Computed values

According to r²SCAN+rVV10, a-Zn$_{0.46}$Sn$_{0.23}$In$_{0.17}$W$_{0.14}$O$_{1.595}$ (remark: a learned potential made the glass) has a Cahill minimum lattice thermal conductivity at 300 K of 0.87 W/m·K, a Cahill minimum lattice thermal conductivity κ$_{min}$ at high temperature of 0.95 W/m·K, a longitudinal sound velocity v$_l$ of 4.65 km/s and a transverse sound velocity v$_t$ of 2.35 km/s.

According to r²SCAN+rVV10, a-La$_{0.49}$Ti$_{0.23}$Zr$_{0.16}$Hf$_{0.12}$O$_{1.755}$ (remark: a learned potential made the glass) has a Cahill minimum lattice thermal conductivity at 300 K of 0.86 W/m·K, a Cahill minimum lattice thermal conductivity κ$_{min}$ at high temperature of 0.96 W/m·K, a longitudinal sound velocity v$_l$ of 5.06 km/s and a transverse sound velocity v$_t$ of 2.54 km/s.

At the r²SCAN+rVV10 level, a-Ga$_{0.57}$In$_{0.43}$O$_{1.5}$ (remark: a learned potential made the glass) shows a Cahill minimum lattice thermal conductivity at 300 K of 0.97 W/m·K, a Cahill minimum lattice thermal conductivity κ$_{min}$ at high temperature of 1.1 W/m·K, a longitudinal sound velocity v$_l$ of 5.25 km/s and a transverse sound velocity v$_t$ of 2.68 km/s.

According to r²SCAN+rVV10, a-HfMgO$_x$N$_y$ (Hf:Mg = 84:16, O:N = 51:49) (remark: a learned potential made the glass) has a Cahill minimum lattice thermal conductivity at 300 K of 0.93 W/m·K, a Cahill minimum lattice thermal conductivity κ$_{min}$ at high temperature of 1.0 W/m·K, a longitudinal sound velocity v$_l$ of 4.94 km/s and a transverse sound velocity v$_t$ of 2.61 km/s.

At the r²SCAN+rVV10 level, a-Ge$_{0.25}$Te$_{0.27}$S$_{0.48}$ (remark: a learned potential made the glass; its conductivities tend to be high) shows a Cahill minimum lattice thermal conductivity at 300 K of 0.27 W/m·K, a Cahill minimum lattice thermal conductivity κ$_{min}$ at high temperature of 0.28 W/m·K, a longitudinal sound velocity v$_l$ of 2.34 km/s and a transverse sound velocity v$_t$ of 1.28 km/s.

At the r²SCAN+rVV10 level, a-Sn$_{0.54}$Zn$_{0.23}$Zr$_{0.14}$W$_{0.09}$O$_{1.86}$ (remark: a learned potential made the glass) shows a Cahill minimum lattice thermal conductivity at 300 K of 0.94 W/m·K, a Cahill minimum lattice thermal conductivity κ$_{min}$ at high temperature of 1.1 W/m·K, a longitudinal sound velocity v$_l$ of 5.12 km/s and a transverse sound velocity v$_t$ of 2.65 km/s.

At the r²SCAN+rVV10 level, a-Ge$_{0.26}$As$_{0.28}$Te$_{0.18}$Se$_{0.28}$ (remark: a learned potential made the glass; its conductivities tend to be high) shows a Cahill minimum lattice thermal conductivity at 300 K of 0.31 W/m·K, a Cahill minimum lattice thermal conductivity κ$_{min}$ at high temperature of 0.31 W/m·K, a longitudinal sound velocity v$_l$ of 2.50 km/s and a transverse sound velocity v$_t$ of 1.39 km/s.

According to r²SCAN+rVV10, a-Ge$_{0.49}$Te$_{0.33}$Se$_{0.18}$ (remark: a learned potential made the glass; its conductivities tend to be high) has a Cahill minimum lattice thermal conductivity at 300 K of 0.33 W/m·K, a Cahill minimum lattice thermal conductivity κ$_{min}$ at high temperature of 0.33 W/m·K, a longitudinal sound velocity v$_l$ of 2.70 km/s and a transverse sound velocity v$_t$ of 1.48 km/s.

At the r²SCAN+rVV10 level, a-SiO$_x$N$_y$ (O:N = 52:48) (remark: a learned potential made the glass) shows a Cahill minimum lattice thermal conductivity at 300 K of 1.4 W/m·K, a Cahill minimum lattice thermal conductivity κ$_{min}$ at high temperature of 1.9 W/m·K, a longitudinal sound velocity v$_l$ of 8.34 km/s and a transverse sound velocity v$_t$ of 4.83 km/s.

According to r²SCAN+rVV10, amorphous Nb71Te29 oxide (remark: a learned potential made the glass) has a Cahill minimum lattice thermal conductivity at 300 K of 0.74 W/m·K, a Cahill minimum lattice thermal conductivity κ$_{min}$ at high temperature of 0.79 W/m·K, a longitudinal sound velocity v$_l$ of 4.02 km/s and a transverse sound velocity v$_t$ of 2.33 km/s.

At the r²SCAN+rVV10 level, a-Hf$_{0.91}$La$_{0.09}$O$_{1.955}$ (remark: a learned potential made the glass) shows a Cahill minimum lattice thermal conductivity at 300 K of 0.90 W/m·K, a Cahill minimum lattice thermal conductivity κ$_{min}$ at high temperature of 0.99 W/m·K, a longitudinal sound velocity v$_l$ of 4.77 km/s and a transverse sound velocity v$_t$ of 2.45 km/s.

According to r²SCAN+rVV10, amorphous Sb28Ge21Si6Te45 (remark: a learned potential made the glass; its conductivities tend to be high) has a Cahill minimum lattice thermal conductivity at 300 K of 0.28 W/m·K, a Cahill minimum lattice thermal conductivity κ$_{min}$ at high temperature of 0.28 W/m·K, a longitudinal sound velocity v$_l$ of 2.46 km/s and a transverse sound velocity v$_t$ of 1.33 km/s.